Computed values

Formula	Space group	Method	Result
V2W3	P-1	r2SCAN	states at the Fermi level per eV per atom of its element (V 3d) 0.72; states at the Fermi level per eV per atom of its element (W 5d) 0.28
Mn₆FeCo₅ intermetallic	Immm	r2SCAN	states at the Fermi level per eV per atom of its element (Mn 3d) 0.41; states at the Fermi level per eV per atom of its element (Fe 3d) 1.26; states at the Fermi level per eV per atom of its element (Co 3d) 0.44
LaRhZn₁₁ intermetallic	C2/m	r2SCAN	states at the Fermi level per eV per atom of its element (La 5d) 0.98; states at the Fermi level per eV per atom of its element (La 4f) 0.080; states at the Fermi level per eV per atom of its element (Rh 4d) 0.56; states at the Fermi level per eV per atom of its element (Zn 3d) 0.008
CaAlSn intermetallic	P6₃/mmc	r2SCAN	states at the Fermi level per eV per atom of its element (Ca 3d) 0.13; states at the Fermi level per eV per atom of its element (Al 3p) 0.069; states at the Fermi level per eV per atom of its element (Sn 5s) 0.015; states at the Fermi level per eV per atom of its element (Sn 5p) 0.057
SrIr2GaSi	P4/nmm	r2SCAN	states at the Fermi level per eV per atom of its element (Sr 4d) 0.28; states at the Fermi level per eV per atom of its element (Ir 5d) 0.30; states at the Fermi level per eV per atom of its element (Ga 4s) 0.061; states at the Fermi level per eV per atom of its element (Ga 4p) 0.33; states at the Fermi level per eV per atom of its element (Si 3p) 0.19
Ru₂FeGa intermetallic	P4/mmm	r2SCAN	states at the Fermi level per eV per atom of its element (Ru 4d) 1.15; states at the Fermi level per eV per atom of its element (Fe 3d) 0.49; states at the Fermi level per eV per atom of its element (Ga 4s) 0.027; states at the Fermi level per eV per atom of its element (Ga 4p) 0.10
La10Sn3P3	P-62m	r2SCAN	states at the Fermi level per eV per atom of its element (La 5d) 0.98; states at the Fermi level per eV per atom of its element (La 4f) 0.089; states at the Fermi level per eV per atom of its element (Sn 5s) 0.013; states at the Fermi level per eV per atom of its element (Sn 5p) 0.21; states at the Fermi level per eV per atom of its element (P 3p) 0.071
Pd₉Cu₂Sb (palladium copper antimonide)	P4/mmm	r2SCAN	states at the Fermi level per eV per atom of its element (Pd 4d) 0.89; states at the Fermi level per eV per atom of its element (Cu 3d) 0.16; states at the Fermi level per eV per atom of its element (Sb 5s) 0.037; states at the Fermi level per eV per atom of its element (Sb 5p) 0.30
CoRh₆Ir intermetallic	P4/mmm	r2SCAN	states at the Fermi level per eV per atom of its element (Co 3d) 1.02; states at the Fermi level per eV per atom of its element (Rh 4d) 0.89; states at the Fermi level per eV per atom of its element (Ir 5d) 0.98
HfCo₂Pd intermetallic	P4/mmm	r2SCAN	states at the Fermi level per eV per atom of its element (Hf 5d) 0.22; states at the Fermi level per eV per atom of its element (Co 3d) 0.74; states at the Fermi level per eV per atom of its element (Pd 4d) 0.059
La₂Ni₃GaGe₄ (lanthanum nickel gallium germanide)	P-4m2	r2SCAN	states at the Fermi level per eV per atom of its element (La 5d) 0.48; states at the Fermi level per eV per atom of its element (La 4f) 0.091; states at the Fermi level per eV per atom of its element (Ni 3d) 0.50; states at the Fermi level per eV per atom of its element (Ga 4s) 0.051; states at the Fermi level per eV per atom of its element (Ga 4p) 0.13; states at the Fermi level per eV per atom of its element (Ge 4s) 0.046
Sc4CoRu2In	R-3m	r2SCAN	states at the Fermi level per eV per atom of its element (Sc 3d) 0.41; states at the Fermi level per eV per atom of its element (Co 3d) 0.31; states at the Fermi level per eV per atom of its element (Ru 4d) 0.35; states at the Fermi level per eV per atom of its element (In 5s) 0.054; states at the Fermi level per eV per atom of its element (In 5p) 0.49